Computed values

Cs1 Pb1 Tl1 (space group Imma, #74) by DFT (r2SCAN) -> magnetic moment 0.00 μB per formula unit
Ba5 Cl2 I8 (space group C2/m, #12) by DFT (PBE) -> magnetic moment per formula unit 0.00 μB
Ce1 O7 V2 (space group Cmc21, #36) by DFT (r2SCAN) -> magnetic moment 0.00 μB per formula unit
Si3 U1 (space group Pm-3m, #221) by SCAN -> total spin moment 0.00 μB/formula unit
CaNi5 (space group P6/mmm) by DFT (PBEsol) -> net magnetic moment 2.13 μB per formula unit
Al4 Hg1 Mn2 Ni1 (space group Pmmm, #47) by DFT (LDA) (remark: another spin order may be lower) -> total spin moment 4.66 μB/formula unit
Br2 Cr1 (space group C2/m, #12) by r2SCAN+rVV10 (remark: not the ground state) -> total spin moment 4.00 μB/formula unit
Ho2 Ni1 Si1 (space group P21/m, #11) by DFT (r2SCAN) (remark: 4f moments left out) -> total spin moment per formula unit 0.00 μB